Simulation summary

Within Stillinger-Weber (force field), cadmium(II) telluride [P6$_{4}$22, No. 181] is found to have a conventional cell volume (6 atoms) of 192.4 Å³.
Within DFT-PBE, antifluorite dipotassium selenide is found to have a unit cell volume (12 atoms) of 464.9 Å³ and a volume per atom of 38.74 Å³.
Within r2SCAN+rVV10, Na$_{3}$MgHP$_{2}$O$_{8}$ [P-1, No. 2] is found to have a unit cell volume of 159.8 Å³ and a number of formula units Z of 1.
Within r2SCAN+D4, GdPd [Cmcm, No. 63] is found to have a cell volume (Z = 4) of 181.1 Å³.
Y$_{2}$Rh$_{3}$Sn$_{5}$ [Cmc2$_{1}$, No. 36] was studied in DFT-PBEsol, where its unit-cell volume equals 820.8 Å³ and its number of atoms in the cell equals 40.
M'-type yttrium orthotantalate was studied in r2SCAN+D3(BJ)-ATM, where its volume of the conventional unit cell (Z = 2) equals 146.2 Å³.
KSeS$_{7}$ [Cm, No. 8] was studied in HSE06+D3(BJ), where its volume of the conventional unit cell equals 459.7 Å³ and its number of formula units Z equals 2.
W$_{3}$MoSe$_{5}$Te$_{3}$ [P3m1, No. 156] was studied in DFT (LDA), where its cell volume equals 256.0 Å³ and its number of formula units Z equals 1.
Within vdW-DF3-opt2, K$_{3}$B$_{6}$O$_{10}$Br [R3m, No. 160] is found to have a conventional cell volume (hexagonal axes, Z = 3) of 780.6 Å³.
SiGe3 [Imm2] was studied in PET-MAD-S 1.6 (machine-learned potential), where its unit cell volume equals 354.0 Å³, its number of formula units Z equals 4 and its volume per atom equals 22.13 Å³.
Within r2SCAN+rVV10, NaPaKr$_{2}$Cl$_{6}$ [Fm-3m, No. 225] is found to have a volume of the unit cell of 1230 Å³, a number of formula units Z of 4 and a volume per atom of 30.74 Å³.
Li$_{2}$AgAsSe$_{2}$S$_{2}$ [Fmm2, No. 42] was studied in vdW-DF-C09, where its conventional cell volume (Z = 4) equals 715.9 Å³.
BaSrCo4C4 [I422] was studied in DFT-r2SCAN, where its unit cell volume equals 333.0 Å³, its number of formula units Z equals 2 and its volume per atom equals 16.65 Å³.
Within SevenNet-0 (machine-learned potential), W3MoGeSi7 [I4mm] is found to have a conventional cell volume of 333.4 Å³, a number of formula units Z of 2 and a volume per atom of 13.89 Å³.
SrAuP [P6$_{3}$/mmc, No. 194] was studied in N12, where its unit cell volume equals 133.9 Å³, its number of atoms in the cell equals 6 and its volume per atom equals 22.32 Å³.
Cs$_{2}$Zn$_{2}$O$_{3}$ [C2/m, No. 12] was studied in DFT-r2SCAN, where its conventional cell volume equals 260.8 Å³ and its number of atoms in the cell equals 14.
ordered In$_{0.5}$Ga$_{0.5}$Se$_{0.5}$Te$_{0.5}$ [P1, No. 1] was studied in r2SCAN+D3(BJ), where its volume of the conventional unit cell (4 atoms) equals 117.4 Å³.
Within DFT-PBEsol, CdZn$_{3}$O$_{4}$ [Amm2, No. 38] is found to have a cell volume V of 205.9 Å³ and a number of formula units Z of 2.
Ca$_{3}$SnSe$_{4}$ [P4/mmm, No. 123] was studied in CHGNet 0.3.0 (machine-learned potential), where its conventional cell volume equals 216.3 Å³ and its number of formula units Z equals 1.
Within SevenNet-l3i5 (machine-learned potential), Sc$_{3}$RbCu$_{2}$O$_{6}$ [C2/m, No. 12] is found to have a cell volume (24 atoms) of 345.9 Å³ and a volume per atom of 14.41 Å³.
TlAlTe2 [Immm] was studied in r2SCAN+rVV10, where its cell volume equals 531.4 Å³ and its number of formula units Z equals 4.
Within GAM, Ba$_{2}$Nb$_{2}$Se$_{2}$OF$_{2}$ [I4/mmm, No. 139] is found to have a cell volume V of 365.0 Å³, a number of atoms in the cell of 18 and a volume per atom of 20.28 Å³.
Within MACE-MPA-0 (machine-learned potential), Sc$_{2}$ZnAl$_{3}$ [P6$_{3}$/mmc, No. 194] is found to have a volume of the unit cell (Z = 2) of 214.2 Å³.
Within DFT-r2SCAN, In2Ti3S6 [P-1] is found to have a unit cell volume (Z = 1) of 250.7 Å³ and a volume per atom of 22.79 Å³.